First-principles data

| formula | functional | electronic heat capacity coefficient γ [mJ/(mol K²)] |
|---|---|---|
| cubic palladium diselenide (PdSe2) | PBEsol+DMFT | 5.550 |